formula  space group  method  remark  result
rhombohedral CrPb<sub>3</sub>SeTe<sub>3</sub>  R3m  AM05  another spin order may be lower  magnetic moment 4.0 μB/formula unit
BiAsFeAlO6  R3  DFT-PBE  another spin order may be lower  magnetic moment 5.0 μB per formula unit
KNi2F6  Fm-3m  PBE+U  -  magnetic moment 3.00 μB/formula unit
K6CdTe4  P63mc  r2SCAN+rVV10  -  magnetic moment 0.00 μB per formula unit
V3Co2PN  Fd-3m  DFT-r2SCAN  -  net magnetic moment per formula unit 4.00 μB
trigonal CsBaLuCl<sub>6</sub>  P312  DFT-PBE  -  magnetic moment 0.00 μB/formula unit
tetragonal ZrTaCoSi<sub>2</sub>  I-4m2  WC  another spin order may be lower  total spin moment 1.64 μB per formula unit
tetragonal Cr<sub>2</sub>Sn  P4/nmm  r2SCAN+rVV10  -  total spin moment 0.00 μB/formula unit
cubic MnPd<sub>2</sub>Ga  Fm-3m  DFT-PBEsol  another spin order may be lower  total magnetic moment 4.11 μB per formula unit
HfF4  I4/mmm  optB86b-vdW  -  net magnetic moment per formula unit 0.00 μB
monoclinic Mg(BF<sub>4</sub>)F  C2/c  r2SCAN+rVV10  -  total magnetic moment 0.00 μB/formula unit
GdPd2SiGe  Cmcm  BEEF-vdW  another spin order may be lower  magnetic moment 7.02 μB per formula unit
monoclinic Eu<sub>4</sub>Hf<sub>13</sub>N<sub>21</sub>  C2/m  DFT-r2SCAN  the magnetic order is undecided  net moment 24.93 μB per formula unit
tetragonal Ti<sub>2</sub>WO<sub>6</sub>  P4<sub>2</sub>/mnm  DFT-r2SCAN  -  net magnetic moment 0.00 μB per formula unit
rhombohedral Y<sub>3</sub>Co<sub>7</sub>Cu<sub>2</sub>  R-3m  DFT-HSE06  -  magnetic moment 11.70 μB/formula unit
monoclinic La<sub>47</sub>ScNi<sub>15</sub>N  Cm  DFT-r2SCAN  the magnetic order is undecided  magnetic moment 2.29 μB per formula unit
VSeF2  R-3m  r2SCAN+U+rVV10  the magnetic order is undecided  net magnetic moment 3.0 μB/formula unit
Mo3S4  P-1  DFT-r2SCAN  -  net moment 0.00 μB/formula unit
tetragonal NaTeI<sub>4</sub>  I-4m2  r2SCAN+rVV10  -  total spin moment per formula unit 0.00 μB
orthorhombic Cu<sub>2</sub>CoSnS<sub>4</sub>  Fmm2  DFT-r2SCAN  -  total magnetic moment per formula unit 0.00 μB
orthorhombic RbAuS  Cmcm  r2SCAN+rVV10  -  net magnetic moment 0.00 μB per formula unit
orthorhombic La<sub>2</sub>SnO<sub>5</sub>  Pnma  DFT-HSE06  -  net moment per formula unit 0.00 μB
cubic Gd<sub>3</sub>ScS  Pm-3m  optB86b-vdW+U  another spin order may be lower  total magnetic moment per formula unit 23.02 μB
trigonal HfTiVSe<sub>6</sub>  P3m1  r2SCAN+D3(BJ)  another spin order may be lower  magnetic moment per formula unit 1.08 μB
rhombohedral Y<sub>3</sub>MnFeSb<sub>3</sub>O<sub>14</sub>  R-3m  DFT-r2SCAN  another spin order may be lower  total magnetic moment 9.00 μB per formula unit
rhombohedral Ti<sub>3</sub>Ni<sub>7</sub>Al<sub>5</sub>  R3m  DFT-PBE  -  total magnetic moment 0.00 μB/formula unit
rhombohedral NaCrSe<sub>2</sub>  R3m  DFT-r2SCAN  another spin order may be lower  magnetic moment per formula unit 3.0 μB
LaPtSb  F-43m  DFT-r2SCAN  -  net moment per formula unit 0.00 μB
Nb2Co3NiSi4  P-4m2  DFT-PBEsol  -  total magnetic moment per formula unit 0.5 μB
trigonal TlCr<sub>3</sub>O<sub>8</sub>  P-3  r2SCAN+U  -  total spin moment 3.0 μB per formula unit
trigonal LaGaTeO<sub>6</sub>  P312  DFT-r2SCAN  -  total spin moment 0.00 μB per formula unit
PrSF  P4/nmm  mBEEF  other calculations of this phase find no net moment  net moment 2.00 μB/formula unit